Calculated properties

- Fe(SeO4)F [C2/c, No. 15]: r2SCAN+U mean spins with what they induce (Fe) 5 μB
- SrInMoF6 [P-31c, No. 163]: r2SCAN+U mean spins with what they induce (Mo) 3 μB
- Li2VO(SO4)2 [I4cm]: r2SCAN+U mean spins with what they induce (V) 1 μB
- Eu2Mn5Al12 [R-3m]: r2SCAN+U mean spins with what they induce (Eu) 7.19 μB
- Y2CoPt [Amm2, No. 38]: DFT (r2SCAN) mean spins with what they induce (Co) 0.96 μB
- Y4GeAs2 [I-42d, No. 122]: DFT (r2SCAN) mean spins with what they induce (Y) 0.47 μB
- K2TcBr4Cl2 [C2/m, No. 12]: r2SCAN+rVV10 mean spins with what they induce (Tc) 3 μB
- rutile CoF2: r2SCAN+U mean spins with what they induce (Co) 3 μB